Simulation summary

When UDy4C4 (C2/m, #12) is calculated with PET-OMat, on slabs that it relaxed and DFT didn't, the mean surface energy of the equilibrium shape, from slabs that a learned potential alone relaxed is 0.74 J/m², the share of the equilibrium shape on its main form of face, from slabs that a learned potential alone relaxed is 37 %, the flatness of the equilibrium shape, from slabs that a learned potential alone relaxed is 1.381, the elongation of the equilibrium shape, from slabs that a learned potential alone relaxed is 1.29 and the sphericity of the equilibrium shape, from slabs that a learned potential alone relaxed is 0.84.